Formula & Symmetry & Case & Method & Remark & ω_max(Γ) [1/cm] \\
\hline
Rb2PtSe2 & Immm & +3.6% biaxial strain in the (100) plane, other dimensions held & B3LYP & without LO-TO splitting & 199 \\
TaGe & I41md & in the TaP lattice & HISS & without LO-TO splitting & 328 \\
ThMnSe3 & Cmcm & - & r²SCAN & without LO-TO splitting & 242 \\
Zn2RhY3 & P4/mmm & - & MACE-MPA-0 (machine-learned potential) & without LO-TO splitting & 152 \\
MgCrV(PO4)2F2 & P-1 & - & r2SCAN+U & without LO-TO splitting & 1139 \\
Ni3CoLu2 & R-3m & - & PBEsol & without LO-TO splitting & 296 \\
Pb3SnS4 & R-3m & at 2 GPa & r²SCAN & without LO-TO splitting & 245 \\
Ru2ScBP & Cmcm & - & PBEsol & without LO-TO splitting & 914 \\
C2INO & P-1 & in the C2BrNO lattice & HSE06+D3 & without LO-TO splitting & 2370 \\
SnGe7Si4 & P1 & under biaxial strain of -0.8% in the (001) plane & r²SCAN & without LO-TO splitting & 473 \\
HgNaKTe2 & I-4m2 & - & LDA & without LO-TO splitting & 207 \\
BaSr2Ge3O9 & P-1 & - & r²SCAN & without LO-TO splitting & 828 \\
CuAlSnSe4 & I-4 & - & r2SCAN+rVV10 & without LO-TO splitting & 355 \\
CuAgF3 & C2/c & - & r²SCAN & without LO-TO splitting & 494 \\
TlRbO2 & R-3m & - & r²SCAN & without LO-TO splitting & 425 \\
YSb2O4Cl & P4/mmm & - & PBEsol & without LO-TO splitting & 549 \\
FeMnB3 & Cmcm & - & r²SCAN & without LO-TO splitting & 889 \\
NiV2TiSi2 & R-3m & - & PBEsol & without LO-TO splitting & 388 \\
LiCa2C3H & P4/mbm & - & r²SCAN & without LO-TO splitting & 1762 \\
SnCuNi3Ca2Si & P3m1 & - & MACE-MPA-0 (machine-learned potential) & without LO-TO splitting & 272 \\
RhSrSi & P4/nmm & in the SrCoSi lattice & PET-OMat-S (machine-learned potential) & without LO-TO splitting & 370 \\
RbSbF6 & R-3 & - & r²SCAN & without LO-TO splitting & 638 \\
FeVO4·H2O & P-1 & - & r2SCAN+U & without LO-TO splitting & 3564 \\
NiFe2Hf3 & P4/mmm & under uniaxial strain of +3% in the [100] direction & MACE-MPA-0 (machine-learned potential) & without LO-TO splitting & 197 \\